DFT results

We ran r²SCAN+rVV10 with HSE06 band edges on the C vacancy in C₁₅H₁₅NSe₂ [P1̄, no. 2] (2i site at (0.19, 0.49, 0.4), in equilibrium with the host's decomposition products) and found that its defect formation energy at the valence band maximum (q = +2) is -0.66 eV, its defect formation energy at the valence band maximum (q = +1) is 0.48 eV and its defect formation energy at the valence band maximum (q = 0) is 0.08 eV.
We ran r²SCAN+rVV10 with HSE06 band edges on interstitial H in Ga2Te5 [I4/m] (in the growth that favours it most) (remark: further charges may be stable) and found that its defect formation energy at the valence band maximum (q = +1) is 0.72 eV and its defect formation energy at the valence band maximum (q = 0) is 2.23 eV.
When Mg on In's site in AgCdInSe3 [Cm] (in the growth that favours it most) is calculated with r²SCAN+rVV10 with HSE06 band edges (remark: further charges may be stable), the defect formation energy at the valence band maximum (q = -1) is 0.82 eV.
When a Ni atom occupying a Mg lattice site in Hg₃MgSe₄ [P4̄3m, no. 215] (growth conditions most conducive to defect formation) is calculated with r²SCAN+rVV10 with HSE06 band edges, the defect formation energy at the valence band maximum (q = +3) is 0.96 eV, the defect formation energy at the valence band maximum (q = +2) is 0.49 eV, the defect formation energy at the valence band maximum (q = +1) is 0.28 eV, the defect formation energy at the valence band maximum (q = 0) is 0.50 eV and the defect formation energy at the valence band maximum (q = -1) is 1.70 eV.
We ran r²SCAN with HSE06 band edges on a Ta-on-Sr antisite defect in F₇SrTa [P2₁/m, no. 11] (growth conditions most conducive to defect formation) (remark: further charges may be stable) and found that its defect formation energy at the valence band maximum (q = +4) is -14.11 eV, its defect formation energy at the valence band maximum (q = +3) is -14.56 eV, its defect formation energy at the valence band maximum (q = +2) is -9.32 eV and its defect formation energy at the valence band maximum (q = +1) is -3.12 eV.
We ran r²SCAN with HSE06 band edges on a N atom occupying an O lattice site in Ag₂GaInO₄ [P3̄m1, no. 164] (2d site (1/3, 2/3, 0.42), chemical potentials fixed by the decomposition products) (remark: further charges may be stable) and found that its defect formation energy at the valence band maximum (q = 0) is 4.92 eV and its defect formation energy at the valence band maximum (q = -1) is 5.68 eV.
We ran r²SCAN with HSE06 band edges on a Cl atom occupying an O lattice site in Ge₃O₄ [P4₂/mbc, no. 135] (8g site at (0.33, 0.83, 0.25), under growth conditions most favorable to the defect) and found that its defect formation energy at the valence band maximum (q = 0) is 2.83 eV and its defect formation energy at the valence band maximum (q = -1) is 5.32 eV.
We ran r²SCAN+rVV10 with HSE06 band edges on a Dy-on-Tb antisite defect in Cs₃DyS₆Tb₂ [C2/m, no. 12] (growth conditions most conducive to defect formation) and found that its defect formation energy at the valence band maximum (q = +2) is 0.25 eV, its defect formation energy at the valence band maximum (q = +1) is -0.03 eV and its defect formation energy at the valence band maximum (q = 0) is 0.01 eV.
We ran r²SCAN+rVV10 with HSE06 band edges on a F atom occupying a Te lattice site in MgSeTeZn [R3m, no. 160] (growth conditions most conducive to defect formation) and found that its defect formation energy at the valence band maximum (q = +1) is 1.28 eV and its defect formation energy at the valence band maximum (q = -1) is 4.33 eV.
We ran r²SCAN with HSE06 band edges on the F interstitial in zinc-blende gallium arsenide (growth conditions most conducive to defect formation) (remark: further charges may be stable) and found that its defect formation energy at the valence band maximum (q = +1) is 1.90 eV and its defect formation energy at the valence band maximum (q = -1) is 2.01 eV.
When Sb on P's site in CdSnSbP [Cc] (in the growth that favours it most) is calculated with r²SCAN+rVV10 with HSE06 band edges, the defect formation energy at the valence band maximum (q = +1) is 0.40 eV and the defect formation energy at the valence band maximum (q = 0) is 0.12 eV.
When a native vanadium interstitial in vanadium pentoxide [Cc, no. 9] (growth conditions most conducive to defect formation) is calculated with r²SCAN with HSE06 band edges, the defect formation energy at the valence band maximum (q = +5) is -10.04 eV and the defect formation energy at the valence band maximum (q = +3) is -6.41 eV.
When a F atom occupying a Se lattice site in α-tin selenide (growth conditions most conducive to defect formation) is calculated with r²SCAN+rVV10 with HSE06 band edges (remark: further charges may be stable), the defect formation energy at the valence band maximum (q = +1) is 0.32 eV, the defect formation energy at the valence band maximum (q = 0) is 1.36 eV and the defect formation energy at the valence band maximum (q = -1) is 2.56 eV.
We ran r²SCAN with HSE06 band edges on an As atom occupying a P lattice site in skutterudite CeFe₄P₁₂ (growth conditions most conducive to defect formation) and found that its defect formation energy at the valence band maximum (q = 0) is 0.20 eV.
We ran r²SCAN with HSE06 band edges on the H interstitial in chekhovichite (Bi₂O₁₁Te₄) (growth conditions most conducive to defect formation) (remark: further charges may be stable) and found that its defect formation energy at the valence band maximum (q = +1) is -1.49 eV and its defect formation energy at the valence band maximum (q = -1) is 4.46 eV.
When a native Bi interstitial in Bi₁₂O₂₀Sn [I23, no. 197] (growth conditions most conducive to defect formation) is calculated with r²SCAN with HSE06 band edges (remark: further charges may be stable), the defect formation energy at the valence band maximum (q = +3) is -3.33 eV.
We ran r²SCAN with HSE06 band edges on the Ag vacancy in AgGaMg₂S₄ [I4̄2m, no. 121] (growth conditions most conducive to defect formation) (remark: further charges may be stable) and found that its defect formation energy at the valence band maximum (q = +1) is 1.56 eV, its defect formation energy at the valence band maximum (q = 0) is 1.43 eV and its defect formation energy at the valence band maximum (q = -1) is 2.00 eV.
We ran r²SCAN with HSE06 band edges on a F atom occupying an O lattice site in Ba₃Lu₄O₉ [R3, no. 146] (9b lattice site, (x, y, z) = (0.0, 0.54, 0.58), growth limit where this defect forms most easily) (remark: further charges may be stable) and found that its defect formation energy at the valence band maximum (q = +1) is -3.27 eV and its defect formation energy at the valence band maximum (q = 0) is 1.29 eV.
We ran r²SCAN with HSE06 band edges on the N vacancy in Ba₅N₆Si₂ [P2₁2₁2₁, no. 19] (lattice site 4a (0.16 0.74 0.71), host decomposition products as atomic reservoirs) (remark: further charges may be stable) and found that its defect formation energy at the valence band maximum (q = +3) is -1.61 eV, its defect formation energy at the valence band maximum (q = +2) is -0.72 eV and its defect formation energy at the valence band maximum (q = +1) is 0.49 eV.
When Ge vacancy in BaGe4O9 [P321] (site 6g at 0.15 0.66 0.59, in the growth that favours it most) is calculated with r²SCAN with HSE06 band edges (remark: The perfect crystal gains by a distortion that a defect or a carrier set off in another calculation, so it is probably unstable at 0 K, and these numbers are for the undistorted form), the defect formation energy at the valence band maximum (q = +3) is 0.02 eV, the defect formation energy at the valence band maximum (q = +1) is 3.17 eV, the defect formation energy at the valence band maximum (q = 0) is 5.39 eV, the defect formation energy at the valence band maximum (q = -1) is 8.39 eV and the defect formation energy at the valence band maximum (q = -2) is 11.47 eV.
We ran r²SCAN with HSE06 band edges on a Ti atom occupying a Ta lattice site in M-yttrium tantalate [C2/c, no. 15] (growth conditions most conducive to defect formation) (remark: further charges may be stable) and found that its defect formation energy at the valence band maximum (q = +1) is 0.83 eV, its defect formation energy at the valence band maximum (q = 0) is 1.49 eV, its defect formation energy at the valence band maximum (q = -1) is 2.62 eV and its defect formation energy at the valence band maximum (q = -2) is 7.83 eV.
We ran r²SCAN with HSE06 band edges on a Ca atom occupying a Dy lattice site in dysprosium iodate [P2₁/c, no. 14] (Δμ from equilibrium with the host's decomposition products) and found that its defect formation energy at the valence band maximum (q = +1) is 1.22 eV, its defect formation energy at the valence band maximum (q = 0) is 1.59 eV and its defect formation energy at the valence band maximum (q = -1) is 2.85 eV.
When interstitial H in Li3DySb2 [P-3m1] (in the growth that favours it most) is calculated with r²SCAN with HSE06 band edges, the defect formation energy at the valence band maximum (q = +1) is 2.04 eV, the defect formation energy at the valence band maximum (q = 0) is 1.50 eV and the defect formation energy at the valence band maximum (q = -1) is 1.51 eV.
When the S vacancy in tetragonal chalcocite (copper(I) sulfide) (growth conditions most conducive to defect formation) is calculated with r²SCAN with HSE06 band edges, the defect formation energy at the valence band maximum (q = 0) is 1.23 eV, the defect formation energy at the valence band maximum (q = -1) is 2.85 eV and the defect formation energy at the valence band maximum (q = -2) is 4.76 eV.